{"formula": "Mg2Cd5Se2Te5", "sg": "Cm", "case": "neutral Se-on-Cd antisite (site 4 of 5), 42-atom cell, from the pure elements", "xc": "PBEsol", "remark": "doubtful: it relaxed to a cell whose proportions differ from the given one's by over 8%", "defect formation energy [eV]": 2.03}
{"formula": "Ga2AlN3", "sg": "Cmc21", "case": "neutral V_Al, under aluminum-rich conditions", "xc": "r²SCAN+rVV10", "defect formation energy [eV]": 9.62}
{"formula": "InGaAl2P4", "sg": "P-4m2", "case": "neutral V_In, pure-element reservoirs, 32-atom supercell", "xc": "r²SCAN", "defect formation energy [eV]": 4.61}
{"formula": "AuCu2SiS4", "sg": "I-42m", "case": "neutral Si_S, pure-element reservoirs, 32-atom supercell", "xc": "PET-OMat-S (machine-learned potential)", "defect formation energy [eV]": 1.74}
{"formula": "In3GaAl4As8", "sg": "Pm", "case": "neutral V_Al (site 1 of 4), pure-element reservoirs, 32-atom supercell", "xc": "PET-OMat-S (machine-learned potential)", "defect formation energy [eV]": 3.52}
{"formula": "Ni4AuIn", "sg": "F-43m", "case": "neutral Ni vacancy, 24-atom cell, from the pure elements", "xc": "r²SCAN", "remark": "doubtful", "defect formation energy [eV]": 0.38}
{"formula": "V2Ru", "sg": "I4/mmm", "case": "neutral v_Ru, 27-atom supercell, Ru-rich conditions", "xc": "MACE-MPA-0 (machine-learned potential)", "defect formation energy [eV]": 3.27}
{"formula": "CrPdAu2", "sg": "P4/mmm", "case": "neutral Pd vacancy, 32-atom cell, from the pure elements", "xc": "SevenNet-0 (machine-learned potential)", "defect formation energy [eV]": 0.76}
{"formula": "MgRh6SiAs3", "sg": "P-6m2", "case": "neutral Mg_As, pure-element reservoirs, 33-atom supercell", "xc": "PBEsol", "defect formation energy [eV]": 1.13}
{"formula": "V2O3", "sg": "Iba2", "case": "neutral v_O, 8c site (0.09, 0.11, 0.15), under O-rich conditions", "xc": "r²SCAN+U", "defect formation energy [eV]": 5.67}
{"formula": "Nb3WAl2C2", "sg": "P3m1", "case": "neutral N_i, pure-element reservoirs, 32-atom supercell", "xc": "TM", "remark": "doubtful: it includes the strain energy of another functional's geometry", "defect formation energy [eV]": -1.26}
{"formula": "ScAgTe2", "sg": "P2/m", "case": "neutral Ag-on-Te antisite (site 2 of 2), 32-atom cell, from the pure elements", "xc": "HSE06", "remark": "doubtful: it includes the strain energy of another functional's geometry", "defect formation energy [eV]": 2.80}
{"formula": "CdAl4Sb4S", "sg": "R3m", "case": "neutral Sb vacancy, site 3a at 0 0 0.95, Sb-rich", "xc": "r²SCAN+rVV10", "remark": "ends as Cd on Sb's site beside a vacancy of Cd", "defect formation energy [eV]": 3.24}
{"formula": "MnRuNiAl", "sg": "F-43m", "case": "neutral V_Ni, pure-element reservoirs, 32-atom supercell", "xc": "PET-OMat-S (machine-learned potential)", "defect formation energy [eV]": 1.84}
{"formula": "RuCu4Al10", "sg": "I4/mmm", "case": "neutral V_Al (site 2 of 3), pure-element reservoirs, 30-atom supercell", "xc": "PBEsol", "defect formation energy [eV]": 2.15}
{"formula": "ordered Mg0.25Zn0.75Se", "sg": "P-43m", "case": "neutral V_Mg, pure-element reservoirs, 32-atom supercell", "xc": "r²SCAN+rVV10", "defect formation energy [eV]": 5.05}